First-principles data

MgZnSn$_{2}$O$_{6}$ [R3] was studied in GGA-PBEsol, where its volume of the unit cell (hexagonal axes, 30 atoms) equals 341.5 Å³.
BaMn$_{2}$Sb$_{2}$ [I4/mmm] was studied in MS2, where its volume of the unit cell (10 atoms) equals 269.7 Å³.
Within r²SCAN, LiYNi$_{2}$As$_{2}$ [P-3m1] is found to have a volume of the unit cell (6 atoms) of 91.44 Å³.
CSi$_{5}$N$_{8}$ [I-4] was studied in GFN1-xTB (tight binding), where its volume of the unit cell (Z = 2) equals 265.2 Å³.
Within SevenNet-l3i5 (machine-learned potential), BaPbRu2O6 [P4/nbm] is found to have a volume of the unit cell of 261.2 Å³ and a number of atoms in the cell of 20.
Hf$_{2}$CoSb [P2$_{1}$/m] was studied in GGA-PBEsol, where its volume of the unit cell (8 atoms) equals 150.2 Å³.
TlAuBi2 [P4/mmm] was studied in GGA-PBEsol, where its volume of the unit cell equals 104.3 Å³, its number of formula units Z equals 1 and its volume per atom equals 26.07 Å³.
Within HSE, CuAsSe [Pnma] is found to have a volume of the unit cell (Z = 4) of 261.1 Å³.
AlIn2GaN4 [I-4] was studied in r²SCAN, where its volume of the unit cell equals 208.7 Å³ and its number of atoms in the cell equals 16.
Within GGA-PBEsol, dizirconium silicide [I4/mcm] is found to have a volume of the unit cell of 226.5 Å³ and a number of formula units Z of 4.
Sr$_{8}$PdAg$_{2}$ [C2/m] was studied in r²SCAN, where its volume of the unit cell (Z = 2) equals 961.0 Å³ and its volume per atom equals 43.68 Å³.
Within r²SCAN, NaLaHfSnO$_{6}$ [F-43m] is found to have a volume of the unit cell of 532.3 Å³ and a number of atoms in the cell of 40.
PdCo$_{4}$Ag [F-43m] was studied in GGA-PBEsol, where its volume of the unit cell equals 295.8 Å³ and its number of atoms in the cell equals 24.
LiNbIrTl [F-43m] was studied in GGA-PBEsol, where its volume of the unit cell equals 254.9 Å³ and its number of atoms in the cell equals 16.
MoPtO$_{4}$ [I4$_{1}$md] was studied in HSE, where its volume of the unit cell (24 atoms) equals 262.2 Å³.
Cs$_{2}$TaNbO$_{6}$ [Imm2] was studied in MACE-MPA-0 (machine-learned potential), where its volume of the unit cell (20 atoms) equals 404.6 Å³.
InAlO$_{3}$ [R3m] was studied in GGA-PBEsol, where its volume of the unit cell (hexagonal axes) equals 163.9 Å³ and its number of atoms in the cell equals 15.
MgZrCu [P4/nmm] was studied in GGA-PBEsol, where its volume of the unit cell equals 109.5 Å³, its number of formula units Z equals 2 and its volume per atom equals 18.26 Å³.
magnesium orthovanadate [R-3m] was studied in GGA-PBEsol, where its volume of the unit cell (hexagonal axes, Z = 3) equals 435.1 Å³.
Within r²SCAN, FeSi-type PdAl is found to have a volume of the unit cell (8 atoms) of 115.0 Å³ and a volume per atom of 14.37 Å³.
C$_{2}$ZnN$_{2}$Se$_{2}$ [P2$_{1}$/c] was studied in rVV10, where its volume of the unit cell equals 272.5 Å³, its number of atoms in the cell equals 14 and its volume per atom equals 19.46 Å³.
Mg$_{2}$InGa$_{5}$ [Pbam] was studied in r²SCAN, where its volume of the unit cell equals 303.0 Å³ and its number of atoms in the cell equals 16.
Co$_{2}$Ag [I4/mcm] was studied in GGA-PBEsol, where its volume of the unit cell (12 atoms) equals 166.1 Å³.
Within r²SCAN+rVV10, RuIrTeO6 [P21/c] is found to have a volume of the unit cell of 848.9 Å³ and a number of formula units Z of 8.